DFT results

When AgKH₂ (R3m) is calculated with r²SCAN+D4, the electron effective mass m* is 0.41 m₀.

We ran r²SCAN+rVV10 on Rb₃Ca₂USe₆ (C2/m) and found that its theoretical E_g is 1.4 eV.